| Compound | Symmetry | Functional | Computed excess of the least direct gap over the band gap by DD-RSH-CAM [eV] |
|---|---|---|---|
| CsBSe₃ | P2₁/c, no. 14 | DD-RSH-CAM with spin-orbit coupling | 0.11 |
| TaON | C2/m, no. 12 | DD-RSH-CAM with spin-orbit coupling | 0.19 |